HSE06 hybrid DFT gives Lu₂Te₅O₁₃ [P1̄, triclinic] a theoretical layer band gap of 4.41 eV.

r²SCAN+rVV10 gives C₁₂H₁₁CuIN₃O [P1̄, triclinic] an electron density of states mass of 5.4 m_e, an effective density of conduction states at 300 K of 3.1e+20 per cm³, a distance to the next conduction band of 0.01 eV, a hole density of states mass of 22 m_e, an effective density of valence states at 300 K of 2.6e+21 per cm³ and a distance to the next valence band of 0.02 eV.

r2SCAN meta-GGA predicts that Cr₆CoNi [P6̄m2, hexagonal] has a density of states within about 0.2 eV of the Fermi level of 1.163 states/eV per atom.

r²SCAN with spin–orbit coupling predicts that electron carriers in SrLaAsTe [R3m, rhombohedral] (remark: The undoped crystal's own electrons and holes change the coefficient by 10 μV/K or more up to 10¹⁸ per cm³ at 900 K, and the second set's often at heavier doping and lower temperature too. Those values hang on the gap, and on giving electrons and holes the same relaxation time. r2SCAN usually makes a gap too narrow. HSE06 gives these bands a gap of 1.12 eV) has a highest power factor over relaxation time (300 K) of 11 ×10¹⁰ W/(m K² s), a highest power factor over relaxation time (600 K) of 30 ×10¹⁰ W/(m K² s) and a highest power factor over relaxation time (900 K) of 53 ×10¹⁰ W/(m K² s).

r2SCAN meta-GGA predicts that Ba₂MgAg₆Zn [C2/m, monoclinic] has a field gradient Vzz (Ba) of -4.03 ×10²¹ V/m², a field gradient's asymmetry (Ba) of 0.73, a quadrupole coupling size (Ba) of 23.0 MHz, a highest NQR line (Ba) of 12.5 MHz, a field gradient Vzz (Mg) of -1.93 ×10²¹ V/m² and a field gradient's asymmetry (Mg) of 0.00.

r²SCAN+rVV10 predicts that AgSn₄Se₅ [I4/m, tetragonal] has an absorption of a small sphere in water (400 to 700 nm) of 9.8 μm²/μm³ and an absorption of a small sphere in water (700 to 1350 nm) of 2.7 μm²/μm³.

r²SCAN+D3(BJ) predicts that rhombohedral antimony telluride (uniaxial strain ∥ [11̄00]: -0.8%) has an energy relative to the unstrained cell of 0.387 meV/atom and a uniaxial stress, positive in tension of -0.468 GPa.

r2SCAN meta-GGA predicts that Li₂AcInS₄ [I4̄2m, tetragonal] has an energy above hull of 23 meV/atom, a cohesive energy of 4.24 eV/atom, a density of 4.52 g/cm³ and a formation energy with spin-orbit coupling of -1.624 eV/atom.

r²SCAN+rVV10 predicts that a monoclinic Al₂O₃(100)/tetragonal Rb₂HgO₂(001) stack has a work of separation of 0.28 J/m², a shortest distance across of 3.21 Å and an interface dipole of 1.04 eV.

r²SCAN with HSE06 band edges predicts that an O-on-F substitution (O_F) in lithium hexafluorogermanate [P4₂/mnm, tetragonal] (4f site at (0.28, 0.28, 0), at the chemical potential limit giving the lowest defect formation energy) has a formation energy with Fermi level in mid gap of 1.92 eV.

r²SCAN+rVV10 predicts that ScSbSe₃ [R3m, rhombohedral] has an energy of formation of -1.09 eV per atom.

r2SCAN meta-GGA predicts that Nb₆NiC₄ [Cmcm, orthorhombic] has a mean Bader basin volume (Nb) of 12.6 Å³, a mean Bader basin volume (Ni) of 17.1 Å³ and a mean Bader basin volume (C) of 11.6 Å³.

SevenNet-0+D3(BJ) (machine-learned potential) gives NaInRuH₆ [P312, trigonal] an energy of formation of -0.20 eV per atom.

TASK gives Be₂GeSiAs₄ [I4̄, tetragonal] a mean electron mass of 0.30 electron masses.

r²SCAN+rVV10 predicts that KHS₄ [P1̄, triclinic] has a hole mass (at 21° from the normal to the bc plane) of 3.0 m_e, a hole mass (at 15° from [01−1]) of 11 m_e and a hole mass (at 21° from b) of 13 m_e.

SevenNet-0 (machine-learned potential) predicts that Nb₄W₂RhCu [R3̄m, rhombohedral] has a lowest optical phonon at the zone centre (negative if imaginary) of 49.63 cm⁻¹.

r2SCAN meta-GGA predicts that AlNb3(AsO4)6 [R3] has a mean Bader charge (Al) of 2.63 e, a mean Bader charge (Nb) of 3.01 e, a mean Bader charge (As) of 2.94 e and a mean Bader charge (O) of -1.22 e.

r2SCAN meta-GGA predicts that In₄Al₃P₄Bi₃ [R3m, rhombohedral] has a lowest optical phonon at the zone centre (negative if imaginary) of 20.11 cm⁻¹.

r2SCAN meta-GGA predicts that Ba₃Th₂UN₆ [C2/m, monoclinic] has an electrons per atom (filled shells, Ba 5p) of 5.9, a band centre from the Fermi level (filled shells, Ba 5p) of -13.80 eV, an electrons per atom (filled shells, Th 6d) of 1.8, a band centre from the Fermi level (filled shells, Th 6d) of -3.01 eV, an electrons per atom (filled shells, Th 5f) of 0.6 and a band centre from the Fermi level (filled shells, Th 5f) of -2.33 eV.

r2SCAN meta-GGA gives sodium orthoantimonate [P2/c, monoclinic] a distance to the next valence band of 0.00 eV.

r2SCAN meta-GGA predicts that La₄Os₆O₁₉ [I23, cubic] has an interband ε2 (0.5 eV) of 11, an interband ε2 (0.75 eV) of 10, an interband ε2 (1 eV) of 9.3, an interband ε2 (1.25 eV) of 6.2, an interband ε2 (1.5 eV) of 3.7 and an interband ε2 (2 eV) of 1.7.

r2SCAN meta-GGA predicts that NbIrZn [P6̄2m, hexagonal] has a states at Fermi level with spin-orbit coupling of 0.70 per eV per atom and a cohesive energy with spin-orbit coupling of 5.21 eV/atom.

HSE06 hybrid DFT predicts that Ti₂VIr₂CuGa₂ [P4̄m2, tetragonal] has a net moment of 0.26 μB per atom.

DFT (PBEsol) gives the (110) surface of B20 MnSi [P213] a work function of 4.99 eV.